Simulation summary

ordered Mg0.75Cd0.25Se in P-43m; G₀W₀@r²SCAN (with r²SCAN's spin-orbit coupling added); theoretical Eg^dir (G0W0+SOC): 3.67 eV; theoretical difference between the direct and fundamental band gaps (G0W0+SOC): 0.00 eV
ordered Ge0.25Si0.75C in Pmc21; G₀W₀@r²SCAN (with r²SCAN's spin-orbit coupling added); theoretical Eg^dir (G0W0+SOC): 3.84 eV; theoretical difference between the direct and fundamental band gaps (G0W0+SOC): 0.41 eV
matlockite-type strontium fluorobromide; G₀W₀@r²SCAN (with r²SCAN's spin-orbit coupling added); theoretical Eg^dir (G0W0+SOC): 7.84 eV; theoretical difference between the direct and fundamental band gaps (G0W0+SOC): 0.00 eV
Al2SeO6 in Pnnm; G₀W₀@r²SCAN (with r²SCAN's spin-orbit coupling added); theoretical Eg^dir (G0W0+SOC): 5.95 eV; theoretical difference between the direct and fundamental band gaps (G0W0+SOC): 0.00 eV
AcBiO2Te in I4mm; G₀W₀@r²SCAN (with r²SCAN's spin-orbit coupling added); theoretical Eg^dir (G0W0+SOC): 1.22 eV; theoretical difference between the direct and fundamental band gaps (G0W0+SOC): 0.21 eV
BeBrCl in Cmc21; G₀W₀@r²SCAN (with r²SCAN's spin-orbit coupling added); theoretical Eg^dir (G0W0+SOC): 8.47 eV; theoretical difference between the direct and fundamental band gaps (G0W0+SOC): 0.00 eV